First-principles data

A (001) film of DyTiGe (about 8 Å thick, with Er for the outermost Dy) was studied in PBEsol, where its electronic density of states near the Fermi level (within about 0.2 eV) equals 3.129 states/eV per atom, its spin polarisation of the electronic states near the Fermi level equals -67.20 % and its maximum site-projected spin moment equals 2.487 Bohr magnetons.
LaCoAl$_{11}$ intermetallic (C2/m) was studied in r2SCAN, where its volume-specific absorption cross-section σ$_{abs}$/V of a small sphere in H₂O (400–700 nm) equals 8.9 μm²/μm³ and its volume-specific absorption cross-section σ$_{abs}$/V of a small sphere in H₂O (700–1350 nm) equals 2.3 μm²/μm³.
Within r2SCAN, BaIrTeO$_6$ (P312) (remark: without LO-TO splitting) is found to have a highest phonon wavenumber at q = 0 (without LO–TO splitting) of 672 cm^-1.
Within PET-OMAD-S (machine-learned potential), BaSn6 (Cmcm) is found to have a minimum optical phonon frequency ω$_{min}$ at the Γ point (imaginary modes negative) of 15.43 cm^-1.
Mo$_3$Cr$_2$ intermetallic (P4/mmm) (+2.4% strain applied along the [001] axis) was studied in PET-OMat-S (machine-learned potential), where its mean atomic volume equals 14 A^3/atom.
Nb$_3$Pt$_2$N (niobium platinum nitride) (P4$_1$32) was studied in r2SCAN, where its L* equals 80, its a* (CIELAB colour) equals -2, its CIELAB b* (+ yellow, − blue) equals 2 and its CIELAB chroma C* equals 3.
Within r2SCAN+rVV10 with HSE06 band edges, an aluminum antisite on the tellurium site (Al$_{\mathrm{Te}}$) in silver aluminum telluride (I-42d) (in the growth environment that most promotes this defect) is found to have a ΔH$_f$ (E$_F$ = E$_{VBM}$ + E$_g$/2) of 3.04 eV.
Within HSE06, the nitrogen-barium pair (N$_{\mathrm{O}}$–Ba$_{\mathrm{Hf}}$) in m-hafnium oxide (remark: the host may rearrange around Ba_Hf(0)) is found to have an association energy (energy released on pairing) for (Ba$_{\mathrm{Hf}}$-N$_{\mathrm{O}}$)$^{••}$ formed from Ba$_{\mathrm{Hf}}^{×}$ + N$_{\mathrm{O}}^{••}$ of 3.09 eV.
Within r2SCAN+rVV10, MnIrSb$_6$ (manganese iridium antimonide) (C2/m) is found to have a mean atoms-in-molecules (AIM) charge on Mn of 0.52 e, a mean atoms-in-molecules (AIM) charge on Ir of -0.87 e and a mean atoms-in-molecules (AIM) charge on Sb of 0.06 e.
TiNi$_4$P$_2$ (titanium nickel phosphide) (P4$_2$/mnm) was studied in r2SCAN, where its elastic modulus c$_{11}$ equals 290 GPa, its elastic modulus c$_{12}$ equals 148 GPa, its elastic modulus c$_{13}$ equals 174 GPa, its elastic modulus c$_{33}$ equals 306 GPa, its elastic modulus c$_{44}$ equals 95.4 GPa and its elastic modulus c$_{66}$ equals 78.1 GPa.
Sr2VH6 (Fm-3m) was studied in r2SCAN, where its E above hull equals 0.0 meV/atom, its energy of cohesion equals 3.05 eV/atom and its mass per unit volume equals 3.40 g/cm3.
Within PBEsol, VNi5 (F-43m) (on the lattice of ZrNi5) is found to have a minimum optical phonon frequency ω$_{min}$ at the Γ point (imaginary modes negative) of 51.82 cm^-1.
Within r2SCAN, a (010)-oriented surface of HfTi$_3$N (hafnium titanium nitride) (Pmn2$_1$) (top layer Hf, then Ti) is found to have a vacuum work function of 3.4 eV.
Within r2SCAN, Ho$_2$Pt$_9$Ge$_3$ (holmium platinum germanide) (C2/c) is found to have a Fermi-level density of states of 0.32 per eV per atom.
HfPtCu intermetallic (Cmcm) was studied in r2SCAN, where its electronic density of states N(E$_F$) with SO coupling equals 0.35 per eV per atom and its SOC-corrected cohesive energy equals 5.85 eV/atom.
Within r2SCAN with HSE06 band edges, an oxygen interstitial (O$_{\mathrm{i}}$) in Cu$_2$MoO$_4$ (copper molybdenum oxide) (Fddd) (in the growth environment that most promotes this defect) (remark: further charges may be stable) is found to have a ΔE$_f$(q = -1) with the Fermi energy at the VBM of 2.10 eV and a ΔE$_f$(q = -2) with the Fermi energy at the VBM of 3.78 eV.
Within r2SCAN, Co4ZrTaSi4 (Cmmm) (+0.8% biaxial strain in the (001) plane) is found to have a minimum optical phonon frequency ω$_{min}$ at the Γ point (imaginary modes negative) of 103.7 cm^-1.
barium nickel vanadate (R-3) was studied in r2SCAN+U, where its avg. on-site spring constant k of Ba equals 63 N/m, its avg. on-site spring constant k of Ni equals 195 N/m, its avg. on-site spring constant k of V equals 779 N/m and its avg. on-site spring constant k of O equals 237 N/m.
In$_2$TeSe$_2$ (C2/m) was studied in r2SCAN+rVV10, where its bulk modulus B$_0$ equals 26 GPa.
Within r2SCAN+rVV10 with HSE06 band edges, C2/m MnPS3(001) on Cmcm KCuO2(110) is found to have a barrier height for holes going from MnPS$_3$ to KCuO$_2$ of -1.11 eV and a barrier height for electrons going from KCuO$_2$ to MnPS$_3$ of -1.06 eV.
A random alloy of Mo0.125W0.875O3 (P21/c) was studied in HSE06, where its calculated band-gap energy (incl. SOC) equals 2.81 eV, its calculated bowing parameter b of the energy gap equals 0.31 eV and its E$_g$ bowing b including spin-orbit effects equals 0.24 eV.
Within r2SCAN, Ca$_5$N$_2$S$_2$ (C2/m) is found to have an electron Fröhlich coupling constant of 1.41, an electron polaron stabilization energy of 69 meV, an effective mass of the electron polaron of 0.51 m₀, an α$_h$ of 3.24, a hole polaron stabilization energy of 161 meV and an effective mass of the hole polaron of 4.2 m₀.
Within r2SCAN, a (110)-oriented surface of HfAg$_4$Zn$_5$ intermetallic (P4/mmm) (4.3 Å thick film) is found to have a vacuum work function of 4.2 eV.
beta-sodium titanium pyrophosphate was studied in r2SCAN+U, where its average QTAIM atomic volume of Na equals 8.6 Å^3, its average QTAIM atomic volume of Ti equals 8.3 Å^3, its average QTAIM atomic volume of P equals 2.8 Å^3 and its average QTAIM atomic volume of O equals 15.8 Å^3.
Within r2SCAN, Ba$_3$SrOs$_2$O$_9$ (barium strontium osmium oxide) (P-3m1) is found to have a heat of formation of -2.3 eV/atom.
Y$_2$GaP$_3$ (yttrium gallium phosphide) (Imm2) was studied in r2SCAN+rVV10 (remark: the magnetic order is undecided), where its net spin moment equals 0.0 μ_B/atom.
Ca$_2$MgPt$_3$ intermetallic (R-3m) was studied in r2SCAN, where its Fermi-level density of states equals 0.35 per eV per atom.
Within r2SCAN, Sr$_3$Al$_2$ZrO$_9$ (strontium aluminum zirconium oxide) (P-3m1) is found to have an elastic modulus c$_{11}$ of 280 GPa, an elastic modulus c$_{12}$ of 101 GPa, an elastic modulus c$_{13}$ of 104 GPa, an elastic modulus c$_{33}$ of 273 GPa, an elastic modulus c$_{44}$ of 79.4 GPa and an elastic modulus c$_{14}$ of -5.1 GPa.
TiPd2O6 (P-31m) (on the lattice of ZrPd2O6) was studied in r2SCAN0, where its calculated direct band gap equals 3.180 eV.
Substitutional chlorine on the tellurium site (Cl$_{\mathrm{Te}}$) (site 1 of 7) in TiMo$_3$STe$_7$ (Pm) (substituted fraction x = 1/14) was studied in HISS, where its electronic density of states near the Fermi level (within about 0.4 eV) equals 0.349 states/eV per atom.
W$_3$Se$_4$S$_2$ (P-6m2) was studied in r2SCAN (remark: signs depend on the cell's orientation), where its SHG tensor component d$_{22}$ equals -5.58 pm/V.
TiVCSi (P-3m1) (-0.8% strain applied along the [0001] axis) was studied in HSE06, where its calculated band gap E$_g$ equals 0.0 eV.